crystal	symmetry	case	theory	third-order force as a percentage of the second-order force for classical thermal displacements	percentage contribution of four-phonon processes to the scattering of heat-carrying phonons	coherences' conductivity κC as a percentage of total lattice thermal conductivity
Ba2FeNbO6	Fm-3m	for T = 600 K	r2SCAN+U	21	15	22
ordered Mg0.25Zn0.75Se	P-43m	for T = 300 K	r²SCAN	21	16	1
AlN	P42/mnm	at 300 K	r²SCAN	13	2	0.00
BaFMgSb	P4/nmm	for T = 300 K	r2SCAN+rVV10	20	7	2
Ba2O5W	Pnma	for T = 300 K	r²SCAN	17	10	31
FeAl2O4	I41/amd	at 600 K	r2SCAN+U	18	12	14
Br2Cu3O6Se2	C2/m	for T = 300 K	r2SCAN+rVV10	16	20	14
spinel CdSe4Y2	-	for T = 300 K	r2SCAN+rVV10	21	12	5
La2O11Te4	C2/c	for T = 600 K	r²SCAN	23	24	53
Gd2O7Si2	P21/c	for T = 600 K	r²SCAN	19	21	23
olivine FeMnO4Si	-	for T = 300 K	r2SCAN+U	14	10	14
MnO6Pt3	Cmmm	for T = 300 K	r2SCAN+U	12	7	1
O6PtScTa	P42nm	for T = 300 K	r²SCAN	14	4	2
CrIrLaO6	P-31c	for T = 600 K	r2SCAN+U	23	11	16
LuNbO6Sr2	P21/c	for T = 600 K	r²SCAN	21	20	36
Be4O7Te	F-43m	for T = 600 K	r²SCAN	18	8	3